trigonal strontium aluminum titanium oxide (Sr3Al2TiO9) (No. 164) | r²SCAN | unscreened Drude plasma frequency ħω_p: 2.11 eV | lowest of the three principal unscreened plasma energies: 1.85 eV | position of the lowest plasmon resonance: 1.46 eV | width of the transparent window on the high-energy side of the plasmon: 2.48 eV | solar absorptance of an opaque sample: 69 % | luminous transmittance of a 10 nm thick film: 93 %
orthorhombic Hf-Nb-Ir compound Hf6NbIr5 (No. 65) | r²SCAN | unscreened Drude plasma frequency ħω_p: 4.42 eV | lowest of the three principal unscreened plasma energies: 4.07 eV | position of the lowest plasmon resonance: 15.75 eV | solar absorptance of an opaque sample: 41 % | luminous transmittance of a 10 nm thick film: 21 % | hyperbolic bandwidth: 0.00 eV
SrRuOsP2 (I-4m2) | r²SCAN | unscreened Drude plasma frequency ħω_p: 3.73 eV | lowest of the three principal unscreened plasma energies: 3.29 eV | position of the lowest plasmon resonance: 18.11 eV | solar absorptance of an opaque sample: 56 % | luminous transmittance of a 10 nm thick film: 36 % | hyperbolic bandwidth: 0.00 eV
cubic Pd-Au-Bi compound PdAu2Bi (No. 216) | r²SCAN | unscreened Drude plasma frequency ħω_p: 5.95 eV | position of the lowest plasmon resonance: 11.00 eV | plasmonic figure of merit −ε′/ε″ at 633 nm: 0.01 | solar absorptance of an opaque sample: 36 % | luminous transmittance of a 10 nm thick film: 16 % | avg. Im ε_inter for λ from 800 to 2500 nm: 30